Simulation summary

compound, space group, case, theory, remark, result
NiPd2, No. 139, "neutral point defect H_{i}, 27-atom cell", DFT (r2SCAN), -, total spin moment per cell 14.57 Bohr magnetons
BN, No. 187, "neutral point defect V_{N} (site 1 of 2), 48-atom cell", TM, -, total spin moment per cell 1 Bohr magnetons; largest atomic spin magnetic moment 0.099 Bohr magnetons
hexagonal perovskite Ta4Ba5O15, -, "point defect P_{O} (site 1 of 3), 1 in 15", TASK, doubtful, total spin moment per cell 0.388 Bohr magnetons; largest atomic spin magnetic moment 0.138 Bohr magnetons
Ga2TeSe, No. 2, "neutral point defect Se_{Ga} (site 4 of 4), 32-atom cell", DFT-LDA, -, total spin moment per cell 1 Bohr magnetons; largest atomic spin magnetic moment 0.531 Bohr magnetons
WNiO4, No. 13, "point defect Fe_{Ni}, 1 in 4", DFT (PBEsol), -, total spin moment per cell 10 Bohr magnetons; largest atomic spin magnetic moment 3.727 Bohr magnetons
SnAl2CdO6, No. 146, "neutral point defect V_{Cd}, 40-atom cell", PBEsol+SOC, -, total spin moment per cell 1.999 Bohr magnetons; largest atomic spin magnetic moment 0.284 Bohr magnetons; magnitude of the largest atomic orbital magnetic moment 0.004 Bohr magnetons
CoC4N6, Pnnm, "Al substituting for Co, 1 in 4", DFT (r2SCAN), "doubtful: the cells may be in different spin or electronic states, so their differences needn't come from the stated change", total spin moment per cell 4 Bohr magnetons; largest atomic spin magnetic moment 1.358 Bohr magnetons
SnS2, I41/amd, "Ru substituting for Sn, 1 in 8", r²SCAN+SOC, -, total spin moment per cell 1.985 Bohr magnetons; largest atomic spin magnetic moment 1.320 Bohr magnetons; magnitude of the largest atomic orbital magnetic moment 0.027 Bohr magnetons
ZrS2I2, No. 12, "neutral point defect I_{S} (site 1 of 2), 30-atom cell", r²SCAN+D3(BJ), -, total spin moment per cell 1 Bohr magnetons; largest atomic spin magnetic moment 0.469 Bohr magnetons